{"compound": "Ir5Fe", "space_group": "Amm2, No. 38", "method": "DFT-r2SCAN", "total magnetic moment [μB per formula unit]": 3.1}
{"compound": "Ba6O", "space_group": "R-3, No. 148", "method": "r2SCAN+rVV10", "total magnetic moment [μB per formula unit]": 0.8}
{"compound": "WVNb2", "space_group": "P4/mmm, No. 123", "method": "DFT-r2SCAN", "total magnetic moment [μB per formula unit]": 0.00}
{"compound": "YGd3O6", "space_group": "R-3, No. 148", "method": "DFT-r2SCAN", "total magnetic moment [μB per formula unit]": 0.00}
{"compound": "CsC2N5", "space_group": "C2/c, No. 15", "method": "DFT-r2SCAN", "total magnetic moment [μB per formula unit]": 0.00}
{"compound": "manganese perrhenate (MnRe2O8)", "space_group": "P-3m1, No. 164", "method": "DFT-PBEsol", "remark": "not the ground state", "total magnetic moment [μB per formula unit]": 5.00}
{"compound": "C4O2N10", "space_group": "P21/c", "method": "r2SCAN+rVV10", "total magnetic moment [μB per formula unit]": 0.00}
{"compound": "Ga4EuNa", "space_group": "P-6m2, No. 187", "method": "DFT-r2SCAN", "total magnetic moment [μB per formula unit]": 0.00}